When Cr4CuZnSe8 (F-43m) is calculated with r2SCAN meta-GGA (remark: doubtful: it includes the strain energy of another functional's geometry), the CuCr2Se4–ZnCr2Se4 mixing energy (Fd-3m endmembers as reference) is 6.282 meV per atom.